Simulation summary

Pd₂AsTe [P-6m2, hexagonal] by r²SCAN => intrinsic resistivity at 300 K 37.7 μΩ-cm
ZnNi2In [P63/mmc] by GGA-PBEsol => intrinsic resistivity at 300 K 7.9 μΩ-cm
BaSi [Cmcm] by r²SCAN => intrinsic resistivity at 300 K 70.0 μΩ-cm
intermetallic Mo₅IrAl₂ [P-4m2, tetragonal] by GGA-PBEsol => intrinsic resistivity at 300 K 28.5 μΩ-cm
In (indium) [I4/mmm, tetragonal], uniaxially strained by +0.8% along [110] by GGA-PBEsol => intrinsic resistivity at 300 K 7.5 μΩ-cm [measured: unstrained In (I4/mmm): resistivity = 8 μΩ cm (293 K, bulk metal)]
intermetallic ZrPdAl₂ [Cmcm, orthorhombic] by r²SCAN => intrinsic resistivity at 300 K 24.7 μΩ-cm
intermetallic TaPt₂Ag [I4/mmm, tetragonal], at the lattice parameters of HfPt₂Ag by r²SCAN => intrinsic resistivity at 300 K 46.3 μΩ-cm
scandium gallium telluride Sc₂Ga₂Te [R-3m, rhombohedral] by PBEsol with spin–orbit coupling => intrinsic resistivity at 300 K 24.0 μΩ-cm
ordered TiSb₀.₅P₀.₅ [P6₃/mmc, hexagonal] by PBEsol with spin–orbit coupling => intrinsic resistivity at 300 K 31.0 μΩ-cm
NiAgTe [P4/nmm] by GGA-PBEsol => intrinsic resistivity at 300 K 33.3 μΩ-cm
Ni8Ge [I4/mmm] by GGA-PBEsol => intrinsic resistivity at 300 K 5.0 μΩ-cm
intermetallic Y₂AgCu [P4/mmm, tetragonal] by GGA-PBEsol => intrinsic resistivity at 300 K 19.2 μΩ-cm
intermetallic Pd₅AuIn₂ [I4/mmm, tetragonal] by GGA-PBEsol => intrinsic resistivity at 300 K 10.5 μΩ-cm
intermetallic TiW [Amm2, orthorhombic] by GGA-PBEsol => intrinsic resistivity at 300 K 31.0 μΩ-cm
yttrium cobalt carbide YCoC₂ [Amm2, orthorhombic] by r²SCAN => intrinsic resistivity at 300 K 58.0 μΩ-cm
intermetallic Ba₂Ag [R-3m, rhombohedral] by GGA-PBEsol => intrinsic resistivity at 300 K 62.0 μΩ-cm
intermetallic CaZnGa₃ [I-4m2, tetragonal] by r²SCAN => intrinsic resistivity at 300 K 13.0 μΩ-cm
NiAs-type rhodium monotelluride by r²SCAN => intrinsic resistivity at 300 K 25.0 μΩ-cm
intermetallic CuAl₇ [P4/mmm, tetragonal], at the lattice parameters of AgAl₇ by GGA-PBEsol => intrinsic resistivity at 300 K 5.8 μΩ-cm
ZrCuSiP [P4/nmm, tetragonal] by r²SCAN => intrinsic resistivity at 300 K 16.0 μΩ-cm
Sr3In4Pb [Cmcm] by r²SCAN => intrinsic resistivity at 300 K 75.2 μΩ-cm
titanium niobium gallium hydride Ti₂NbGaH [P4/mmm, tetragonal] by r²SCAN => intrinsic resistivity at 300 K 79.9 μΩ-cm
intermetallic YCoAl₂ [Cmcm, orthorhombic] by r²SCAN => intrinsic resistivity at 300 K 36.8 μΩ-cm
tantalum zirconium molybdenum phosphide TaZr₂MoP₄ [Pmm2, orthorhombic] by r²SCAN (remark: doubtful) => intrinsic resistivity at 300 K 119.5 μΩ-cm